cubic HgRbTeTl in F4̄3m | r2SCAN shifted to the HSE06 gap + SOC | static index of refraction (electronic only) 3.33 | high-frequency dielectric constant 11.1 | refractive index at 589 nm 4.12 | direct absorption onset at α = 1 μm⁻¹ 1.20 eV | computed E_onset − Eg 0.00 eV | direct absorption onset at α = 10 μm⁻¹ 1.66 eV
NaIn2GaF6 in Fm-3m | r2SCAN shifted to the HSE06 gap | static index of refraction (electronic only) 1.82 | high-frequency dielectric constant 3.32 | refractive index at 589 nm 1.89 | Vd 18 | direct absorption onset at α = 1 μm⁻¹ 4.26 eV | computed E_onset − Eg 0.18 eV
Cs2CeAcSe4 in P2/m | r2SCAN+rVV10 shifted to the HSE06 gap | static index of refraction (electronic only) 2.04 | high-frequency dielectric constant 4.17 | refractive index at 589 nm 2.10 | long-wavelength Δn 0.065 | birefringence Δn at 589 nm 0.076 | Vd 23
monoclinic CeClO₄V in C2/m | r2SCAN shifted to the HSE06 gap | static index of refraction (electronic only) 2.26 | high-frequency dielectric constant 5.12 | refractive index at 589 nm 2.50 | long-wavelength Δn 0.275 | birefringence Δn at 589 nm 0.417 | direct absorption onset at α = 1 μm⁻¹ 2.59 eV